DFT results

Calculations on Ba<sub>4</sub>SnP (C2/c) with r2SCAN yield a conventional cell volume (Z = 4) of 1137 Å³.
With r2SCAN, we obtain for CsSc6Ta6Ge3C6Cl6 (P-62m) a volume of the unit cell (28 atoms) of 504.6 Å³.
Calculations on LaNiBi2 (P4/nmm) with r2SCAN yield a cell volume (Z = 2) of 210.7 Å³.
Calculations on Cu3SO4F (P-43m) with r2SCAN yield a unit-cell volume (Z = 1) of 99.46 Å³.